Calculated properties

Crystal; Space group; Functional; Real part ε1 of the complex permittivity for 633 nm light; Imaginary relative permittivity (2nk) at 633 nm
Ta₂FeCoRh₂Zn₂; No. 115; DFT-r2SCAN; 14; 23
V₄W₅Mo₄; No. 12; DFT-r2SCAN; -1.3; 26
NbPt₆Cu₅; No. 65; DFT-r2SCAN; -1.8; 30
Pt₄CuZn; No. 123; DFT-r2SCAN; -13; 20
BaPdPtAs₂; No. 139; DFT-r2SCAN; -0.89; 13
IrPdZnIn; Pmmm; DFT-r2SCAN; -3.4; 19
Y2Ir5InSi2; P4/mbm; DFT-r2SCAN; 2.7; 14
Sc₃Ni₂In₄; No. 174; DFT-r2SCAN; 2.9; 25
NiPtZn₆; No. 69; DFT-r2SCAN; -12; 18
Mg₂Al; No. 12; DFT-r2SCAN; -36; 15
C14 SrMg2; P63/mmc; DFT-r2SCAN; -13; 6.0
La6AgIn5; Cmmm; DFT-r2SCAN; -1.6; 19